Simulation summary

r2SCAN meta-GGA gives Ca2HfBiO6 (space group No. 146) a ΔH_f of -2.8 eV per atom.
r2SCAN meta-GGA predicts that Mn2Fe3Ga3 (space group No. 12) has a ΔH_f of -0.1 eV per atom.
r2SCAN meta-GGA gives AcGaO3 (space group No. 221) a ΔH_f of -3.0 eV per atom.
r2SCAN meta-GGA gives Ti3Tc3Co (space group No. 63) a ΔH_f of -0.5 eV per atom.
r2SCAN meta-GGA gives AuCuIn4 (space group No. 97) a ΔH_f of -0.1 eV per atom.
optB86b-vdW gives HfZrMoN3 (space group P-6m2) (remark: doubtful: it includes the strain energy of another functional's geometry) a ΔH_f of -1.3 eV per atom.
r2SCAN meta-GGA gives Ce3AlS6 (space group No. 36) a ΔH_f of -2.2 eV per atom.
rVV10 predicts that ZrSnS3Se (space group Pmn21) has a ΔH_f of -1.0 eV per atom.